DFT results

AlSc3O (P6_3/mmc) by r2SCAN meta-GGA -> interband ε2 (0.5 eV) 23, interband ε2 (0.75 eV) 24, interband ε2 (1 eV) 27, interband ε2 (1.25 eV) 27, interband ε2 (1.5 eV) 18, interband ε2 (2 eV) 16